| formula | symmetry | theory | remark | result |
|---|---|---|---|---|
| In2RaSb2 | P-6m2, No. 187 | r2SCAN+rVV10 | - | unit cell volume 181.9 Å³; number of atoms in the cell 5; volume per atom 36.38 Å³ |
| BaSr4O5 | C2/m | PBE0 | - | unit cell volume (20 atoms) 358.2 Å³ |
| LiGeBiSe3 | Cm, No. 8 | PET-MAD-S 1.6 (machine-learned potential) | - | unit cell volume (48 atoms) 1164 Å³; volume per atom 24.25 Å³ |
| TaHf2CN | R3m, No. 160 | r2SCAN | - | unit cell volume (hexagonal axes) 204.0 Å³; number of formula units Z 3 |
| BaPbTi2O6 | I4mm | PBE | - | unit cell volume 285.1 Å³; number of formula units Z 2 |
| Ag3Pt5 | Amm2 | HSE06 | - | unit cell volume 255.0 Å³; number of atoms in the cell 16; volume per atom 15.94 Å³ |
| ZnPtTi2 | P4mm, No. 99 | MACE-MPA-0 (machine-learned potential) | - | unit cell volume (Z = 1) 61.95 Å³; volume per atom 15.49 Å³ |
| BiPbP12 | P-1 | SevenNet-l3i5 (machine-learned potential) | doubtful: it relaxed to a cell whose proportions differ from the given one's by over 8% | unit cell volume 270.6 Å³; number of formula units Z 1 |
| ZnTl2I4 | P21, No. 4 | r2SCAN+rVV10 | - | unit cell volume 541.9 Å³; number of formula units Z 2 |
| PuTh2Ca3N6 | C2/m, No. 12 | r2SCAN | - | unit cell volume (Z = 2) 390.7 Å³; volume per atom 16.28 Å³ |
| B2 PtMn | - | LDA | - | unit cell volume 27.40 Å³; number of atoms in the cell 2; volume per atom 13.70 Å³ |
| Ga2TeF4 | P21/c | r2SCAN | - | unit cell volume 507.6 Å³; number of formula units Z 4 |
| C2H3AgClN | P21/m, No. 11 | PBEsol+D3 | - | unit cell volume 192.0 Å³; number of atoms in the cell 16 |
| Ba2GeTe5 | Cm | PBEsol | - | unit cell volume 572.4 Å³; number of atoms in the cell 16 |
| RbLaPt4 | Pmma | r2SCAN+rVV10 | - | unit cell volume (12 atoms) 241.4 Å³ |
| InZrHf | P4/nmm, No. 129 | HSE06 | - | unit cell volume 139.2 Å³; number of formula units Z 2; volume per atom 23.20 Å³ |
| WTa2Si2C5 | P3m1, No. 156 | PBEsol | - | unit cell volume 244.9 Å³; number of atoms in the cell 20 |
| AuCaSi | P4/nmm, No. 129 | vdW-DF-cx | - | unit cell volume (Z = 2) 127.4 Å³ |
| GaIn2P2As | P3m1, No. 156 | PBEsol | - | unit cell volume (6 atoms) 147.0 Å³ |
| IrBaS2 | Cmcm, No. 63 | MACE-MPA-0 (machine-learned potential) | - | unit cell volume 393.0 Å³; number of atoms in the cell 16; volume per atom 24.56 Å³ |
| NbYO4 | P21, No. 4 | MACE-MPA-0 (machine-learned potential) | - | unit cell volume 150.4 Å³; number of atoms in the cell 12 |
| BiFeCaPbO6 | F-43m, No. 216 | PBE | - | unit cell volume 550.5 Å³; number of formula units Z 4; volume per atom 13.76 Å³ |
| ordered In0.5GaAl0.5S3 | R3, No. 146 | LDA | - | unit cell volume (hexagonal axes, 30 atoms) 549.1 Å³ |
| V2Ti3Si3 | P63/mcm, No. 193 | CHGNet 0.3.0 (machine-learned potential) | - | unit cell volume (16 atoms) 231.3 Å³; volume per atom 14.45 Å³ |
| Mg3VAl9Si5 | P-62m | PBE | - | unit cell volume (18 atoms) 312.8 Å³ |
| Ru2MoCr3 | R-3m, No. 166 | HSE06 | - | unit cell volume (hexagonal axes, Z = 3) 228.7 Å³ |
| ordered In0.75Al0.25 | Cmmm, No. 65 | r2SCAN+SOC | - | unit cell volume (8 atoms) 191.5 Å³; volume per atom 23.94 Å³ |
| Nb12LiC9S6 | P-31m, No. 162 | r2SCAN | - | unit cell volume (Z = 1) 387.2 Å³ |
| MoWSiN | Pmm2, No. 25 | PBE | - | unit cell volume 51.67 Å³; number of atoms in the cell 4 |
| RbBa3N3Te3 | P21/m, No. 11 | r2SCAN | - | unit cell volume (Z = 2) 692.0 Å³; volume per atom 34.60 Å³ |
| GeZr4S3Se7 | P3m1, No. 156 | SevenNet-l3i5+D3(BJ) (machine-learned potential) | - | unit cell volume (Z = 1) 352.6 Å³ |
| Si2O3I2 | P321, No. 150 | r2SCAN+rVV10 | - | unit cell volume (Z = 1) 189.4 Å³ |